formula  symmetry  functional  remark  result
Zn5Se2Te3  R3m  GGA-PBE  -  conventional cell volume (hexagonal axes) 813.5 Å³; number of formula units Z 3
Li4NI  No. 129  rVV10  -  volume of the unit cell (Z = 2) 260.4 Å³
full-Heusler Co2FeSi  -  GGA-PBEsol  -  volume of the conventional unit cell (Z = 4) 170.4 Å³
green phase BaTm2CuO5  -  HSEsol  -  cell volume V (Z = 4) 459.0 Å³
SrSiF  No. 12  r²SCAN  -  cell volume V 241.2 Å³; number of formula units Z 4
Li4Sn  No. 166  GGA-PBEsol  -  unit cell volume (hexagonal axes) 262.2 Å³; number of formula units Z 3
MnCo2Pt8  No. 12  GGA-PBEsol  -  cell volume V (Z = 2) 310.8 Å³
zinc-blende indium(III) arsenide  No. 216  r2SCANh  -  unit-cell volume (Z = 4) 225.9 Å³
Pt2Si  Fm-3m  vdW-DF3-opt1  -  unit cell volume 185.9 Å³; number of atoms in the cell 12
RuNiGe2  No. 26  MACE-MPA-0 (machine-learned potential)  -  unit-cell volume (Z = 2) 115.2 Å³
Li2PdAl  No. 216  PET-OMat-S (machine-learned potential)  -  unit cell volume (16 atoms) 226.7 Å³; volume per atom 14.17 Å³
Zn3NiO4  No. 65  r²SCAN  not the ground state  unit cell volume 152.9 Å³; number of formula units Z 2; volume per atom 9.556 Å³
ferroelectric lithium tantalate  -  HSE  -  cell volume (hexagonal axes) 314.4 Å³; number of formula units Z 6; volume per atom 10.48 Å³
NiSnTe  No. 31  r²SCAN  -  unit cell volume 129.6 Å³; number of atoms in the cell 6
Ag5Cl  No. 164  r²SCAN  -  cell volume V (6 atoms) 108.7 Å³
FePtSi2  No. 31  GGA-PBEsol  -  conventional cell volume 104.7 Å³; number of atoms in the cell 8